Q: What does PBE give for TiSiC₂ [P6₃mc, #186]?
A: The cell volume V (Z = 2) is 94.57 Å³.

Q: What does r2SCAN give for L-Mg₂NF?
A: The unit cell volume (16 atoms) is 173.8 Å³ and the volume per atom is 10.87 Å³.

Q: What does LDA give for AlCo₂Si₂ [P-3m1, #164]?
A: The cell volume is 58.70 Å³ and the number of formula units Z is 1.

Task: estimate the PET-OMat-S (machine-learned potential) result for NaLi6Sc [R-3m].
Answer: volume of the conventional unit cell (hexagonal axes) 531.5 Å³, number of atoms in the cell 24 and volume per atom 22.15 Å³

Q: What does vdW-DF3-opt2 give for PbCaAg₂Cl₆ [R3, #146]?
A: The cell volume V (hexagonal axes) is 789.2 Å³, the number of formula units Z is 3 and the volume per atom is 26.31 Å³.

Q: What does HSEsol give for WV₆O₁₂ [R-3, #148]?
A: The unit cell volume (hexagonal axes, 57 atoms) is 562.7 Å³.

Task: estimate the r2SCAN result for CuLaSi [P6₃/mmc, #194].
Answer: cell volume V 129.1 Å³, number of atoms in the cell 6 and volume per atom 21.51 Å³

Q: What does PBEsol give for AgInTe2 [R-3m]?
A: The volume of the unit cell (hexagonal axes, Z = 3) is 312.7 Å³.

Q: What does r2SCAN give for Pb3SnO6 [R-3]?
A: The unit cell volume (hexagonal axes, Z = 3) is 432.2 Å³.

Q: What does PBEsol give for B2 YZn?
A: The volume of the unit cell is 43.67 Å³ and the number of atoms in the cell is 2.

Task: estimate the PBEsol result for VFe₂N₃ [P3m1, #156].
Answer: unit cell volume (6 atoms) 57.40 Å³ and volume per atom 9.566 Å³

Q: What does PBE give for HfZr3C3N [C2/m]?
A: The unit cell volume is 203.3 Å³ and the number of formula units Z is 2.